Task: estimate the DFT (r2SCAN) result for tetragonal ScRuSbO₆ in P4₂nm, No. 102.
Answer: T_N 5.3 K, mean-field ordering temperature 13 K, Curie–Weiss θ -41 K, total magnon bandwidth W_mag 5.1 meV, maximum spin-wave velocity 1.9 km s⁻¹ and lowest spin-wave speed c_min 1.4 km s⁻¹